First-principles data

compound & functional & remark & result \\
\hline
P63/mmc Na3Sb(0001) on C2/m MnPS3(001) & r2SCAN+rVV10 with HSE06 band edges & - & band offset VBM(Na3Sb) − VBM(MnPS3) 2.53 eV; band offset CBM(Na3Sb) − CBM(MnPS3) 0.435 eV \\
Fm-3m Rb2S(111) on Fm-3m Be2C(111) & r2SCAN+rVV10 with HSE06 band edges & - & band offset VBM(Rb2S) − VBM(Be2C) -2.39 eV; band offset CBM(Rb2S) − CBM(Be2C) -1.34 eV \\
P21 HfZrO4(001) [ferroelectric hafnia (100)]/R-3c AlF3(01-12) stack & r2SCAN+rVV10 with HSE06 band edges & - & band offset VBM(HfZrO4) − VBM(AlF3) 3.23 eV; band offset CBM(HfZrO4) − CBM(AlF3) -1.80 eV \\
R-3m Sr3P2O8(0001)/P63/mmc InSe(0001) stack & r2SCAN+rVV10 with HSE06 band edges & - & band offset VBM(Sr3P2O8) − VBM(InSe) 0.0186 eV; band offset CBM(Sr3P2O8) − CBM(InSe) 6.43 eV \\
P63cm GdInO3(10-10)/R-3m Ca2AsI(10-14) stack & r2SCAN+rVV10 with HSE06 band edges & 4f levels left out & band offset VBM(GdInO3) − VBM(Ca2AsI) -3.07 eV; band offset CBM(GdInO3) − CBM(Ca2AsI) -1.64 eV \\
P-3m1 ZrSe2(0001)/I4/mmm Sr4As2O(001) stack & r2SCAN+rVV10 with HSE06 band edges & - & band offset VBM(ZrSe2) − VBM(Sr4As2O) -0.653 eV; band offset CBM(ZrSe2) − CBM(Sr4As2O) -1.56 eV \\
P-3m1 MgBr2(0001)/Fm-3m Na2S(111) stack & r2SCAN+rVV10 with HSE06 band edges & - & band offset VBM(MgBr2) − VBM(Na2S) -3.32 eV; band offset CBM(MgBr2) − CBM(Na2S) -1.45 eV \\
I4/mmm Ca4P2O(110)/Pmc21 AlInN2(100) [wurtzite (11-20)] stack & r2SCAN+rVV10 with HSE06 band edges & - & band offset VBM(Ca4P2O) − VBM(AlInN2) 0.84 eV; band offset CBM(Ca4P2O) − CBM(AlInN2) 0.36 eV \\
I-42d CuInTe2(001)/P63/mmc MoTe2(0001) stack & r2SCAN+rVV10 with HSE06 band edges & - & band offset VBM(CuInTe2) − VBM(MoTe2) -0.401 eV; band offset CBM(CuInTe2) − CBM(MoTe2) -0.778 eV \\
P61 In2Se3(10-10)/Fm-3m Rb2PbCl6(110) stack & r2SCAN+rVV10 with HSE06 band edges & - & band offset VBM(In2Se3) − VBM(Rb2PbCl6) 1.81 eV; band offset CBM(In2Se3) − CBM(Rb2PbCl6) 1.40 eV \\
Fm-3m SrS(100)/Fm-3m LuN(100) stack & r2SCAN+rVV10 with HSE06 band edges & - & band offset VBM(SrS) − VBM(LuN) -1.57 eV; band offset CBM(SrS) − CBM(LuN) 0.786 eV \\
P63/mmc WS2(0001)/Cmc21 SrBi2Ta2O9(110) stack & r2SCAN+rVV10 with HSE06 band edges & - & band offset VBM(WS2) − VBM(SrBi2Ta2O9) 1.55 eV; band offset CBM(WS2) − CBM(SrBi2Ta2O9) -0.68 eV \\
I-42d AgGaTe2(101) on P63mc ZnO(11-20) & r2SCAN+rVV10 with HSE06 band edges & - & band offset VBM(AgGaTe2) − VBM(ZnO) 1.53 eV; band offset CBM(AgGaTe2) − CBM(ZnO) 0.0706 eV \\
P63/mmc GaS(0001)/F-43m GaSb(110) stack & r2SCAN+rVV10 with HSE06 band edges & - & band offset VBM(GaS) − VBM(GaSb) -1.48 eV; band offset CBM(GaS) − CBM(GaSb) 0.187 eV \\
Pm-3m PbTiO3(100)/P-3m1 ZrSe2(0001) stack & r2SCAN+rVV10 with HSE06 band edges & - & band offset VBM(PbTiO3) − VBM(ZrSe2) -0.45 eV; band offset CBM(PbTiO3) − CBM(ZrSe2) 1.41 eV \\
Pnma PbCl2(001)/Fd-3m Si(111) stack & r2SCAN+rVV10 with HSE06 band edges & - & band offset VBM(PbCl2) − VBM(Si) -3.36 eV; band offset CBM(PbCl2) − CBM(Si) -0.221 eV \\